compound, space group, functional, electron self-trapping energy [eV], depth of the self-trapped electron's level [eV], self-trapping energy of an electron on a metal or metalloid [eV]
LaTiF7, P21, r²SCAN, 1.38, 2.85, 1.38